[DFT (LDA)] orthorhombic CoIr2W in No. 40: near-Fermi-level density of states (DOS, window half-width ≈ 0.2 eV) = 0.756 states/eV per atom, max. atomic spin moment ms = 0.000 μ_B